First-principles data

HSE06 gives a Bi substitutional on Nb in a-O71.43Nb28.57 (mean over sites) (remark: this method failed its lab check; a learned potential made the glass; often metastable) a transition level above valence band (0/-1) of 2.65 eV and a transition level below conduction band (0/-1) of 1.66 eV.

r2SCAN gives Cu2AuGa2 in C2/m an absorption of a small sphere in water (400 to 700 nm) of 15 μm²/μm³ and an absorption of a small sphere in water (700 to 1350 nm) of 2.9 μm²/μm³.